{"compound": "PbSnO2", "space_group": "P4mm", "method": "rev-vdW-DF2", "unit cell volume (Z = 1) [Å³]": 75.89}
{"compound": "Sr2SbVO6", "space_group": "P4/mmm", "method": "PET-OMat-S (machine-learned potential)", "unit cell volume (Z = 1) [Å³]": 131.6}
{"compound": "V6B3C", "space_group": "Amm2", "method": "MACE-MPA-0 (machine-learned potential)", "conventional cell volume [Å³]": 194.1, "number of formula units Z": 2}
{"compound": "C15 TiCo2", "method": "WC", "volume of the unit cell (24 atoms) [Å³]": 284.2}
{"compound": "Mn2PdB", "space_group": "Cmcm", "method": "DFT-r2SCAN", "volume of the conventional unit cell [Å³]": 191.0, "number of atoms in the cell": 16, "volume per atom [Å³]": 11.94}
{"compound": "TiNbCo2Cu", "space_group": "P42/mnm", "method": "PET-OMat-S (machine-learned potential)", "volume of the conventional unit cell (Z = 4) [Å³]": 275.9}
{"compound": "Rb6V2O7(O2)", "space_group": "P21", "method": "DFT-r2SCAN", "volume of the conventional unit cell [Å³]": 648.4, "number of formula units Z": 2}
{"compound": "PrAs", "space_group": "Fm-3m", "method": "revPBE+D3", "unit cell volume (8 atoms) [Å³]": 215.5, "volume per atom [Å³]": 26.94}
{"compound": "TiWO4", "space_group": "Pc", "method": "DFT-PBE", "unit cell volume (Z = 2) [Å³]": 123.5}
{"compound": "BiNbO4", "space_group": "P2/c", "method": "DFT-r2SCAN", "unit cell volume [Å³]": 158.5, "number of atoms in the cell": 12, "volume per atom [Å³]": 13.21}
{"compound": "Sc4GaC2Sb", "space_group": "P-6m2", "method": "MACE-MPA-0 (machine-learned potential)", "volume of the unit cell (Z = 1) [Å³]": 141.8}
{"compound": "RbEuS2", "space_group": "R-3m", "method": "PET-OMat-S (machine-learned potential)", "volume of the conventional unit cell (hexagonal axes) [Å³]": 353.9, "number of formula units Z": 3}
{"compound": "Mg2AuRh", "space_group": "P4/mmm", "method": "DFT-r2SCAN", "unit cell volume [Å³]": 63.35, "number of atoms in the cell": 4}
{"compound": "Si2C3", "space_group": "R3m", "method": "DFT-PBEsol", "unit cell volume (hexagonal axes) [Å³]": 280.4, "number of formula units Z": 6}
{"compound": "Y24Cu7VO48", "space_group": "P1", "method": "r2SCAN+U", "conventional cell volume (Z = 1) [Å³]": 1034}
{"compound": "Ga6As5Sb", "space_group": "Pm", "method": "DFT-PBEsol", "unit-cell volume [Å³]": 287.2, "number of formula units Z": 1}
{"compound": "half-Heusler TiIrSb", "space_group": "F-43m", "method": "DFT-r2SCAN", "unit cell volume [Å³]": 231.2, "number of formula units Z": 4}
{"compound": "Ba3In2O6", "space_group": "Pmc2_1", "method": "DFT-r2SCAN", "cell volume V (44 atoms) [Å³]": 738.8}
{"compound": "CoPd3", "space_group": "Cmmm", "method": "PET-OMat-S (machine-learned potential)", "cell volume [Å³]": 115.2, "number of formula units Z": 2}
{"compound": "In4Sb3P", "space_group": "Cm", "method": "DFT-PBEsol", "volume of the conventional unit cell [Å³]": 514.0, "number of formula units Z": 2}
{"compound": "Bi2Sn2O7", "space_group": "P212121", "method": "DFT-r2SCAN", "unit-cell volume [Å³]": 617.3, "number of formula units Z": 4}
{"compound": "TaCuB4", "space_group": "P6/mmm", "method": "DFT-r2SCAN", "volume of the unit cell (6 atoms) [Å³]": 54.30, "volume per atom [Å³]": 9.050}
{"compound": "NaAu", "space_group": "Fm-3m", "method": "r2SCANh", "unit cell volume [Å³]": 208.6, "number of formula units Z": 4}
{"compound": "SnSi3", "space_group": "P-4m2", "method": "DFT-PBEsol", "unit cell volume [Å³]": 92.91, "number of formula units Z": 1}
{"compound": "GeSiO4", "space_group": "C2/m", "method": "MACE-MPA-0 (machine-learned potential)", "conventional cell volume [Å³]": 426.3, "number of formula units Z": 8}
{"compound": "ZnTe", "space_group": "Pnnm", "method": "r2SCAN+rVV10", "unit-cell volume [Å³]": 228.6, "number of atoms in the cell": 8}
{"compound": "Eu3Si6O9N4", "space_group": "P3", "method": "DFT-r2SCAN", "cell volume [Å³]": 285.8, "number of atoms in the cell": 22}
{"compound": "Mg3P2", "space_group": "Pn-3m", "method": "DFT-r2SCAN", "volume of the conventional unit cell (10 atoms) [Å³]": 214.0, "volume per atom [Å³]": 21.40}
{"compound": "jalpaite (Ag3CuS2)", "method": "DFT (LDA)", "cell volume [Å³]": 787.7, "number of formula units Z": 8}
{"compound": "TiOsTl2", "space_group": "F-43m", "method": "BEEF-vdW", "cell volume [Å³]": 320.5, "number of atoms in the cell": 16, "volume per atom [Å³]": 20.03}
{"compound": "Pt3PbSb2", "space_group": "Cmcm", "method": "SOGGA11", "unit cell volume (24 atoms) [Å³]": 507.3}
{"compound": "MgZrN2", "space_group": "I4_1/amd", "method": "DFT-r2SCAN", "unit cell volume [Å³]": 182.6, "number of atoms in the cell": 16}